First-principles data

B2Al4AsSb5 (space group P3m1, trigonal) / PET-OMat-S (machine-learned potential) / volume of the conventional unit cell: 301.6 Å³ / number of formula units Z: 1
PbCl4 (space group Pmmn, orthorhombic) / PBE / unit cell volume (10 atoms): 316.2 Å³
Y3GeN2 (space group P63/mmc) / r²SCAN / unit-cell volume (12 atoms): 211.7 Å³
NbAgO3 (space group Pm-3m, cubic) / MACE-MPA-0 (machine-learned potential) / cell volume V (5 atoms): 65.53 Å³
NiGe (space group P63/mmc) / PET-OMat-S (machine-learned potential) / cell volume V (Z = 2): 56.59 Å³
cubic double perovskite Pb2ScSbO6 / PBEsol / unit cell volume (Z = 4): 530.1 Å³
InAu6Sr2 (space group P-3m1, trigonal) / r²SCAN / unit cell volume: 205.4 Å³ / number of atoms in the cell: 9
FeSrO4 (space group I41/a, tetragonal) / r2SCAN+U / volume of the unit cell (24 atoms): 330.0 Å³
Lu2CdSiO6 (space group R-3, rhombohedral) / AM05 / cell volume V (hexagonal axes, 30 atoms): 347.5 Å³
3C-Ag / EAM (force field) / cell volume (4 atoms): 68.42 Å³
Zr2S (space group Pnnm) / r2SCAN+rVV10 / unit-cell volume: 666.4 Å³ / number of atoms in the cell: 36
TaB2F8 (space group C2/m) / r2SCAN+D3(BJ) / volume of the unit cell: 292.3 Å³ / number of formula units Z: 2
CuTbAs2 (space group P4/nmm, tetragonal) / r²SCAN / volume of the conventional unit cell (8 atoms): 149.3 Å³
AuMn (space group P4/mmm, tetragonal) / PBE / conventional cell volume (2 atoms): 32.86 Å³
ZrGaAl2 (space group I4/mmm) / SCAN / volume of the unit cell: 138.7 Å³ / number of formula units Z: 2
InTl3Cu4Te8 (space group C2, monoclinic) / PBEsol / volume of the conventional unit cell: 972.7 Å³ / number of atoms in the cell: 32